DFT results

| compound | space group | method | remark | result |
|---|---|---|---|---|
| ZrTa$_2$Al$_4$ | No. 139 | PET-OMat-S (machine-learned potential) | - | unit cell volume 248.3 Å³; number of atoms in the cell 14 |
| V2WPd12 | I4/m | r²SCAN | - | volume of the unit cell (30 atoms) 438.6 Å³; volume per atom 14.62 Å³ |
| Hf$_2$ZrTiO$_8$ | No. 111 | LDA | - | unit cell volume 124.3 Å³; number of atoms in the cell 12 |
| NaLiNb$_2$O$_6$ | No. 146 | RPBE | doubtful: this method may have relaxed the cell to another structure than the given one | unit cell volume (hexagonal axes, 30 atoms) 404.2 Å³; volume per atom 13.47 Å³ |
| La$_2$Ni$_2$O$_5$ | No. 55 | PBEsol | - | conventional cell volume 208.8 Å³; number of atoms in the cell 18 |
| boehmite (aluminum oxyhydroxide) | No. 36 | r²SCAN+rVV10 | - | unit cell volume 126.7 Å³; number of atoms in the cell 16; volume per atom 7.920 Å³ |
| Sc$_4$BSb$_2$ | No. 139 | r²SCAN | - | volume of the conventional unit cell (Z = 2) 308.2 Å³; volume per atom 22.02 Å³ |
| RbKTlFeO$_4$ | No. 82 | r²SCAN | not the ground state | cell volume (Z = 2) 289.1 Å³ |
| Na2SrBr4 | C2/m | PET-OMAD-S (machine-learned potential) | - | unit cell volume (Z = 2) 446.0 Å³ |
| HfTaSi$_2$As$_2$ | No. 99 | r²SCAN | - | conventional cell volume (Z = 1) 100.9 Å³ |
| cesium dihydrogen phosphate | No. 11 | r²SCAN | - | cell volume (Z = 2) 232.2 Å³ |
| TaRhPt$_2$ | No. 123 | PBEsol | - | unit cell volume 59.95 Å³; number of formula units Z 1; volume per atom 14.99 Å³ |